Simulation summary

Q: What does r2SCAN+U give for NaLi<sub>2</sub>NpCl<sub>6</sub> (space group R3, #146)?
A: The E<sub>form</sub> is -2.18 eV/atom.

Task: estimate the HSE result for the (110) HfTi<sub>4</sub>C<sub>2</sub>N<sub>3</sub> surface (space group I4mm, #107) (film thickness 6.5 Å).
Answer: calculated bandgap 0.00 eV

Q: What does PBE0 give for interstitial H next to interstitial H in h-BN (space group P63/mmc) (remark: H_i–H_i(+2) is lower with its parts further apart)?
A: The pairing energy for H<sub>i</sub>[+1] + H<sub>i</sub>[+1] ⇌ (H<sub>i</sub>-H<sub>i</sub>)[+2] (isolated defects minus complex) is -1.04 eV.

Task: estimate the r2SCAN shifted to the HSE06 gap + spin-orbit coupling result for SrBiNpO<sub>6</sub> (space group P-31c, #163).
Answer: calculated energy difference ΔE (absorption onset minus band gap) 0.00 eV, E<sub>onset</sub> (direct absorption, α = 10/μm) 3.62 eV, direct optical absorption coefficient α at λ = 589 nm 0.00 per μm and ideal PCE at 0.5 μm absorber thickness (direct transitions only) 9.3 %

Q: What does r2SCAN with HSE06 band edges give for an As<sub>Ga</sub> center in CuPt-ordered Ga<sub>2</sub>AsP (space group R3m, #160) (Wyckoff 3a (0, 0, 0), at the chemical potential limit that most favors the defect)?
A: The formation energy at the VBM for charge state -4 is 10.13 eV.

Task: estimate the r2SCAN+U result for a neutral O vacancy in BaNd2Mn2O7 (space group I4/mmm) (site 2b at 0 0 0.5, O-rich).
Answer: energy of formation with atoms fixed at their unrelaxed positions 4.50 eV and change in net magnetisation with 4f moments omitted 2 Bohr magnetons

Task: estimate the r2SCAN+rVV10 result for PtAu<sub>2</sub>In<sub>2</sub>Bi<sub>2</sub> (space group C2/m, #12).
Answer: density of states at the Fermi level with spin-orbit coupling 0.35 per eV per atom

Task: estimate the r²SCAN result for Y<sub>6</sub>Al<sub>2</sub>Bi (space group Immm, #71).
Answer: d<sub>NN</sub>(Al–Al) 2.61 Å, Y–Al nearest-neighbor distance 2.98 Å and Y–Bi nearest-neighbor distance 3.28 Å

Task: estimate the HSE06 + spin-orbit coupling result for RuSbP (space group Pmn2<sub>1</sub>, #31).
Answer: undoped thermopower at 300 K with ∇T along a -455 uV/K, undoped thermopower at 600 K with ∇T along a -273 uV/K, undoped thermopower at 900 K with ∇T along a -185 uV/K, thermoelectric power of the undoped crystal parallel to the b axis at 300 K -120 uV/K, thermoelectric power of the undoped crystal parallel to the b axis at 600 K -78 uV/K and thermoelectric power of the undoped crystal parallel to the b axis at 900 K -42 uV/K

Q: What does r²SCAN give for Tl2SrZnF6 (space group C2/m)?
A: The convex hull distance ΔE<sub>hull</sub> is 49 meV/atom, the crystal binding energy relative to isolated atoms is 4.05 eV/atom, the density ρ is 6.67 g/cm3 and the energy of formation including the spin-orbit interaction is -2.738 eV/atom.

Q: What does r²SCAN give for SrMgIn2 (space group P4/mmm)?
A: The reflectance at 450 nm is 61 %, the reflectance at 550 nm is 57 %, the reflectance at 633 nm is 70 % and the reflectance at 650 nm is 72 %.

Q: What does r²SCAN give for GaNb2S4 (space group Imm2)?
A: The E<sub>form</sub> is -1.08 eV/atom.

Task: estimate the r2SCAN with HSE06 band edges result for a Zn<sub>Ti</sub> center in ZnTiF<sub>6</sub> (space group R-3, #148) (defect formation energy minimized over growth conditions) (remark: further charges may be stable).
Answer: formation energy at the VBM for charge state -1 4.51 eV and formation energy at the VBM for charge state -2 8.60 eV

Q: What does r2SCAN+U give for Cu2MnF8 (space group Fmm2)?
A: The largest sphere-integrated spin magnetic moment is 2.45 Bohr magnetons.

Task: estimate the r²SCAN result for the 193Ir Mössbauer spectrum of GdIrGe (space group Pnma, #62).
Answer: isomeric shift of iridium referred to Ir metal 0.04 mm/s

Task: estimate the HSE result for SrTlO<sub>6</sub>I (space group P312, #149) (uniaxially strained by -1% along [1-100]).
Answer: lattice parameter a 5.473 Å, c-axis lattice parameter 5.251 Å, density ρ 6.230 g/cm3, mean nearest-neighbour (NN) spacing 1.988 Å, minimum first-shell coordination distance d<sub>min</sub> of I 1.871 Å and first-shell I bond distance (max.) 1.877 Å